orthorhombic germanium monosulfide [Pnma, orthorhombic]; PBEsol; unit-cell volume: 156.9 Å³; number of formula units Z: 4
WZrS2Te2 [P-6m2, hexagonal]; r2SCAN+D3(BJ); unit-cell volume (6 atoms): 143.1 Å³
Mo2Co [Fm-3m, cubic]; PBEsol; unit-cell volume (12 atoms): 182.1 Å³
ordered Mo0.5W0.5O3 [Amm2, orthorhombic]; PET-OMat-S (machine-learned potential); unit-cell volume (16 atoms): 229.8 Å³
MoW3 [Fm-3m]; r2SCAN; unit-cell volume: 253.4 Å³; number of formula units Z: 4; volume per atom: 15.84 Å³
Rh2CoAgAl4 [R-3m]; HSE06; unit-cell volume (hexagonal axes): 322.8 Å³; number of atoms in the cell: 24
ordered Sn0.5Ge0.5Te [Cm, monoclinic]; PBE; unit-cell volume (8 atoms): 252.3 Å³
Eu2Cu3P4 [P-4m2]; r2SCAN; unit-cell volume (Z = 1): 154.3 Å³
AuCu5Sn6 [C2/m, monoclinic]; PBEsol; unit-cell volume: 457.3 Å³; number of atoms in the cell: 24
Ho2Co3Zn12Si2 [R-3m, rhombohedral]; PBE; unit-cell volume (hexagonal axes, 57 atoms): 847.0 Å³
Ga2Al5P4Sb3 [R3m, rhombohedral]; PBE0+SOC; unit-cell volume (hexagonal axes, Z = 3): 1006 Å³
PbSnSe2 [R-3m]; r2SCAN; unit-cell volume (hexagonal axes): 341.0 Å³; number of atoms in the cell: 12
Ga5Al2SbAs6 [R3m, rhombohedral]; PBEsol; unit-cell volume (hexagonal axes, Z = 3): 994.1 Å³
chalcopyrite-type LiPN2; r2SCAN; unit-cell volume (16 atoms): 148.6 Å³
In4As3Te [I-42m, tetragonal]; r2SCAN+rVV10; unit-cell volume: 496.0 Å³; number of atoms in the cell: 16; volume per atom: 31.00 Å³
PbCu3Te2Se2 [Fmm2, orthorhombic]; SevenNet-l3i5 (machine-learned potential); unit-cell volume (Z = 4): 839.4 Å³; volume per atom: 26.23 Å³